Calculated properties

## Ag2HgSiSe2S2 [Fmm2]
DFT (r2SCAN) results
mean electron effective mass: 0.15 m_e

## CoMnO4 [C2/c]
r²SCAN+U results
mean electron effective mass: 3.20 m_e

## Sr3Cu2O4F2 [I4/mmm]
DFT (r2SCAN) results
mean electron effective mass: 0.95 m_e

## MgHg2ZnTe4 [Pmm2], uniaxial strain ∥ [001]: -1%
hybrid DFT (HSE06) results
mean electron effective mass: 0.08 m_e

## Li2InGaTe4 [I-42m]
DFT-PBEsol results
remark: doubtful
mean electron effective mass: 0.12 m_e

## AgPdSbO4 [Imma]
DFT (r2SCAN) results
mean electron effective mass: 0.39 m_e

## LaInSe2 [Pmn2_1]
hybrid DFT (HSE06) results
mean electron effective mass: 1.79 m_e

## Bi3MnO7 [Pm]
r²SCAN+U results
mean electron effective mass: 1.20 m_e

## Li2MgCl4 [Cmmm]
PBEsol+D3(BJ) results
mean electron effective mass: 0.40 m_e

## Ag3AsO4 [C2/c]
DFT (r2SCAN) results
mean electron effective mass: 0.50 m_e

## RbTlZrS3 [P2_1/m]
r²SCAN+rVV10 results
mean electron effective mass: 1.40 m_e

## RbBiSeTe [R3m]
hybrid DFT (HSE06) results
mean electron effective mass: 0.17 m_e